When AlCu$_2$BSe$_4$ in I$\bar{4}$, No. 82 is calculated with r2SCAN+rVV10, the lattice thermal conductivity in its best direction at 300 K by the Boltzmann equation in r2SCAN is 5.74 W/(m K).
When Cd4BeS5 in I-4 is calculated with r2SCAN, the lattice thermal conductivity in its best direction at 300 K by the Boltzmann equation in r2SCAN is 6.30 W/(m K).